Computed values

HfMo₂(100) on a Mn₂Au(001) substrate by r²SCAN+rVV10 => work of separation 3.78 J/m², shortest distance across 2.45 Å, contact potential -0.141 eV
CaAu₄Ge (Pmma) by r²SCAN => width of hyperbolic range 0.00 eV, mean interband ε2 from 800 to 2500 nm 40
wolframite-type GaTaO₄, +2% (010) biaxial strain by GGA-PBEsol => energy relative to the unstrained cell 9.286 meV/atom, mean in-plane stress, positive in tension 6.930 GPa
LiUSn₂S₅ (Cmc2₁) by r²SCAN+rVV10 => hole mass (along a) 0.40 m_e, hole mass (along b) 0.89 m_e, hole mass (along c) 1.4 m_e
TeSe₂ (P2₁) by r²SCAN with spin–orbit coupling (remark: The undoped crystal's own electrons and holes change the coefficient by 10 μV/K or more up to 10¹⁸ per cm³ at 900 K, and the second set's often at heavier doping and lower temperature too. Those values hang on the gap, and on giving electrons and holes the same relaxation time. r2SCAN usually makes a gap too narrow. HSE06 gives these bands a gap of 1.25 eV) => undoped conductivity over relaxation time (600 K) 0.0018 ×10¹⁸ per Ω m s, undoped conductivity over relaxation time (900 K) 0.059 ×10¹⁸ per Ω m s
a-Hf₀.₄₇Si₀.₃₁Zr₀.₁₃Mg₀.₀₉O₁.₉₁ by r²SCAN+rVV10 (remark: a learned potential made the glass) => electronic dielectric constant 3.64, static dielectric constant 14.7
Cs₄In₃PuBr₁₂ (Im3̄m) by r²SCAN+U => nearest neighbours (Pu–Br) 2.84 Å, nearest neighbours (In–Br) 2.91 Å, nearest neighbours (Cs–Br) 4.11 Å
Ta₃Cu₂Al₃ (P3m1) by HSE => density of states within about 0.2 eV of the Fermi level 0.319 states/eV per atom